chalcopyrite zinc silicon arsenide (I-42d) by PET-OMat-S (machine-learned potential) -> unit-cell volume 355.9 Å³, number of formula units Z 4, volume per atom 22.25 Å³
Nb2NiAl3 (P6_3/mmc) by vdW-DF-cx -> unit-cell volume 177.5 Å³, number of atoms in the cell 12, volume per atom 14.79 Å³
CuCr2Se3Cl (R-3m) by DFT-r2SCAN -> unit-cell volume (hexagonal axes) 868.6 Å³, number of atoms in the cell 42, volume per atom 20.68 Å³
PdAuSb (P4/nmm) by DFT-PBEsol -> unit-cell volume (6 atoms) 123.4 Å³
CsGeO6Br (P312) by DFT-r2SCAN (remark: doubtful: two programs disagree under PBEsol) -> unit-cell volume 142.6 Å³, number of formula units Z 1
In2HfSiO7 (Cm) by vdW-DF2 -> unit-cell volume (Z = 2) 322.9 Å³
Tl2HgO2 (Pnnm) by r²SCAN+rVV10 -> unit-cell volume (10 atoms) 212.7 Å³
NiS2 (nickel disulfide) (R-3m) by HSE06+D3(BJ) (remark: doubtful: it relaxed to a cell whose proportions differ from the given one's by over 8%) -> unit-cell volume (hexagonal axes) 158.5 Å³, number of formula units Z 3, volume per atom 17.61 Å³
K3MnCl5 (I4/mcm) by r²SCAN+U+rVV10 -> unit-cell volume 979.9 Å³, number of atoms in the cell 36
chalcopyrite silver gallium selenide (I-42d) by DFT (LDA) -> unit-cell volume 377.7 Å³, number of atoms in the cell 16, volume per atom 23.61 Å³
HfRu3B (Pm-3m) by MS2 -> unit-cell volume (5 atoms) 67.76 Å³
Ru6TaMo5Ni4 (Fmm2) by DFT-PBEsol -> unit-cell volume (Z = 4) 864.8 Å³, volume per atom 13.51 Å³
Ca3P2 (P63/mmc) by PET-OMat-S+D3(BJ) (machine-learned potential) -> unit-cell volume 296.6 Å³, number of atoms in the cell 10
Ti2PbBi (P-6m2) by DFT-r2SCAN -> unit-cell volume 282.0 Å³, number of atoms in the cell 12
Na2LiPt2O6 (C2/m) by DFT-r2SCAN -> unit-cell volume 257.4 Å³, number of formula units Z 2, volume per atom 11.70 Å³
LuNbS4 (I-4m2) by MACE-MPA-0 (machine-learned potential) -> unit-cell volume 296.0 Å³, number of formula units Z 2
La2PdNiCu (P2_1/m) by DFT-r2SCAN -> unit-cell volume (10 atoms) 218.3 Å³
Y4SnS2 (Cmcm) by DFT-r2SCAN -> unit-cell volume 701.4 Å³, number of formula units Z 4
Fe3Co2Ni7 (C2) by MEAM (force field) -> unit-cell volume (Z = 2) 270.0 Å³, volume per atom 11.25 Å³
Au4Li4Ge (I4/mmm) by r²SCAN+SOC -> unit-cell volume 289.6 Å³, number of atoms in the cell 18
MnGaTaO5 (C2/c) by PBE+U -> unit-cell volume 404.5 Å³, number of atoms in the cell 32
Zn3S2Se (P-3m1) by DFT-PBEsol -> unit-cell volume 99.68 Å³, number of formula units Z 1
BaNi4O8 (P-3m1) by r²SCAN+U -> unit-cell volume (Z = 1) 171.3 Å³
Mg2Cd2ZnTe5 (R3m) by DFT-PBEsol -> unit-cell volume (hexagonal axes) 772.5 Å³, number of atoms in the cell 30
Mg3(TeO3)2Cl2 (C2/m) by r²SCAN+rVV10 -> unit-cell volume 443.6 Å³, number of atoms in the cell 26
L10 NiFe (P4/mmm) by EAM (force field) -> unit-cell volume (2 atoms) 20.63 Å³, volume per atom 10.32 Å³
Ca2Zn2TiN4 (C2/m) by DFT-r2SCAN -> unit-cell volume 218.5 Å³, number of formula units Z 2, volume per atom 12.14 Å³
FeSi-type manganese monosilicide by DFT-r2SCAN -> unit-cell volume (Z = 4) 94.64 Å³, volume per atom 11.83 Å³
LaMnAsO6 (P312) by PET-OMat-S (machine-learned potential) -> unit-cell volume (9 atoms) 113.8 Å³
Ca2Ir2In (C2/c) by DFT-r2SCAN -> unit-cell volume (Z = 4) 448.0 Å³
Sc5C3N (P6_3mc) by SOGGA -> unit-cell volume (Z = 2) 273.3 Å³
Pd4Be3P (P4/mmm) by DFT-r2SCAN -> unit-cell volume 208.6 Å³, number of formula units Z 2